First-principles data

Fe-Co-Pd-Ni compound Fe6CoPd2Ni3 (P4mm) by DFT-r2SCAN (remark: another spin order may be lower) → total magnetic moment 21.90 μB/formula unit
aluminum vanadium molybdenum oxide (AlVMoO7) (Pnma) by r2SCAN+U → magnetic moment 0.00 μB/formula unit
Pt-Pd-Ni compound PtPd3Ni4 (I4/mmm) by DFT-r2SCAN → magnetic moment 5.07 μB/formula unit
CrSi2B2 (Pnnm) by DFT-PBE → total spin moment per formula unit 0.00 μB
Li2UGeTe4 (P2/m) by r2SCAN+rVV10 → net moment m per formula unit 0.00 Bohr magnetons
YbSe4Cl6 (P-1) by r2SCAN+rVV10 → magnetic moment 0.00 μB per formula unit
Fe2Sc3Ga2O10 (R-3m) by DFT-r2SCAN (remark: the magnetic order is undecided) → total magnetic moment 0.00 μB per formula unit
K2LiAgF6 (Fm-3m) by DFT-r2SCAN → total magnetic moment 0.00 μB/formula unit
Ra2AgSb (Fm-3m) by r2SCAN+rVV10 → net moment 0.00 μB/formula unit
manganese gold sulfide (Mn2AuS3) (Ibam) by DFT-r2SCAN → magnetic moment 0.00 μB/formula unit
CoAg2Cu (P-6m2) by DFT-PBEsol (remark: another spin order may be lower) → magnetic moment 1.75 μB per formula unit
calcium palladium phosphide (Ca3Pd4P4) (Immm) by DFT-r2SCAN → net magnetic moment 0.00 μB per formula unit